Calculated properties

compound	symmetry	system	method	remark	result
RhIr6Pt	P4/mmm	-	r2SCAN meta-GGA	-	average Bader volume of Rh 12.6 Å^3; average Bader volume of Ir 14.5 Å^3; average Bader volume of Pt 14.6 Å^3
Zn4AlGaO7	P63/mmc	-	LC-ωPBE	-	theoretical E_g^dir 8.790 eV
CuCl(110) [F-43m]/Si(100) [Fd-3m] heterostructure, coincidence cell 3	-	-	r2SCAN+rVV10 with HSE06 band edges	-	valence band step from the substrate to the film -0.591 eV; conduction band step from the substrate to the film 0.657 eV
LaY2Co2B2O3	I4/mmm	-	r2SCAN meta-GGA	-	ΔE_f -1.93 eV/atom
Ca2Ge7O16	P-4b2	Ge self-interstitial, at the chemical potential limit most favorable to the defect	r2SCAN with HSE06 band edges	further charges may be stable	defect formation energy at the valence band maximum (q = +4) -8.36 eV; defect formation energy at the valence band maximum (q = +2) -4.59 eV; defect formation energy at the valence band maximum (q = 0) 2.77 eV
Zn4OS3	P-43m	-	r2SCAN meta-GGA	-	one-dimensional rms displacement of Zn atoms at 0 K 0.046 Å; one-dimensional rms displacement of O atoms at 0 K 0.056 Å; one-dimensional rms displacement of S atoms at 0 K 0.049 Å
Sr2Ir2O7	Fd-3m	-	r2SCAN meta-GGA	-	shear modulus 84 GPa; E-modulus 216 GPa
CaCu2Si	R-3m	-	HSE06 hybrid DFT	-	mean atomic volume 18.3 Å³ per atom
film of Au(110) [Fm-3m] on GeS(001) [Pnma], coincidence cell 3	-	-	r2SCAN+rVV10	this method failed a lab check: work of separation	ideal work of separation (W_sep) 0.930 J m⁻²
LaRhCuSn2	P4/nmm	-	r2SCAN meta-GGA	-	absorption cross section per particle volume (C_abs/V) for a small sphere immersed in water, 400 to 700 nm 17 μm²/μm³; absorption cross section per particle volume (C_abs/V) for a small sphere immersed in water, 700 to 1350 nm 5.9 μm²/μm³
Y2RuIn	P4/mmm	99Ru Mössbauer effect	r2SCAN meta-GGA	-	ruthenium isomer shift referenced to metallic ruthenium -0.13 mm/s; Ru quadrupole interaction eQV_zz 0.37 mm/s; electric field gradient V_zz at Ru 4.78 ×10²¹ V/m²; Ru-site field-gradient asymmetry parameter 0.00
HfNbCN	P4/mmm	-	r2SCAN meta-GGA	-	theoretical density 10.81 g cm⁻³; average distance from each atom to its closest neighbor 2.240 Å; lattice constant a 3.168 Å; c 4.551 Å; average nearest-neighbor distance at the 6-coordinate Hf site 2.252 Å
c-In2O3	-	O vacancy	DD-RSH-CAM	further charges may be stable	zero-phonon line energy E_ZPL for capture of a hole by the defect with charge +1 3.25 eV; E_rel (h⁺ capture at q = +1) 0.62 eV; average phonon energy ⟨ħω⟩ for hole trapping at a defect of charge +1 49 meV; lower-bound estimate of the Huang–Rhys parameter S for hole trapping in charge state +1 12.6; classical barrier ΔE_b for non-radiative hole capture in the +1 charge state 2.80 eV; PL peak position for radiative hole capture by the +1 charge state 2.63 eV
CaLaPd10	Pmmm	-	r2SCAN meta-GGA	-	ΔE_f -0.48 eV/atom
AlSi4C4N	Pmn21	-	r2SCAN meta-GGA	-	magnetic moment per atom 0.00 μB per atom
zinc-blende InP	F-43m	complex of O at the P position and a P-on-In antisite defect	HSE06 hybrid DFT	-	metastable (3+/2+) thermodynamic transition level above the valence band edge 0.82 eV; metastable (3+/2+) thermodynamic transition level below the conduction band edge 0.53 eV
(100) AlVO2(OH)2 surface	C2/m	-	r2SCAN+rVV10	-	surface ionization potential 3.27 eV
TlHgAsS3	Cmce	-	r2SCAN+rVV10	-	vibrational free energy F_vib at T = 50 K 27 meV atom⁻¹; vibrational free energy F_vib at T = 100 K 19 meV atom⁻¹; vibrational free energy F_vib at T = 200 K -9 meV atom⁻¹; vibrational free energy F_vib at T = 298 K -47 meV atom⁻¹; vibrational free energy F_vib at T = 600 K -207 meV atom⁻¹; vibrational free energy F_vib at T = 1000 K -478 meV atom⁻¹
CdS	P63mc	hole transport	r2SCAN + spin-orbit coupling	-	S (600 K, doping 1e+18 cm⁻³) 678 uV/K; S (600 K, doping 1e+19 cm⁻³) 480 uV/K; S (600 K, doping 1e+20 cm⁻³) 287 uV/K; S (600 K, doping 1e+21 cm⁻³) 123 uV/K
C14H18CdO12S2	P-1	CB electrons	HSE06 + spin-orbit coupling	-	S (300 K, doping 1e+18 cm⁻³) -635 uV/K; S (300 K, doping 1e+19 cm⁻³) -436 uV/K; S (300 K, doping 1e+20 cm⁻³) -240 uV/K; S (300 K, doping 1e+21 cm⁻³) -64 uV/K
MgLa2HfO6	R-3	in the unit cell of MgLa2GeO6	LDA+U	-	lowest q = 0 optical phonon frequency ν_opt (minus sign if imaginary) -84.28 cm-1; mean electronic dielectric constant ε_∞ 4.940; long-wavelength refractive index n_∞ averaged over polarisation directions 2.223; double refraction (n_e − n_o) -0.095
Ba2SrMoO6	C2/m	CB electrons	HSE06 + spin-orbit coupling	-	maximum power factor divided by relaxation time at 300 K 13 ×10¹⁰ W/(m K² s); maximum power factor divided by relaxation time at 600 K 33 ×10¹⁰ W/(m K² s); maximum power factor divided by relaxation time at 900 K 47 ×10¹⁰ W/(m K² s)
Y2Pd4GaSn3	P-4m2	-	r2SCAN meta-GGA	-	mean Bader charge on yttrium atoms 1.76 e; mean Bader charge on palladium atoms -0.99 e; mean Bader charge on gallium atoms 0.15 e; mean Bader charge on tin atoms 0.09 e
InCu3O2	R-3m	under 5 GPa	BLYP	-	theoretical VBM–CBM gap 0.00 eV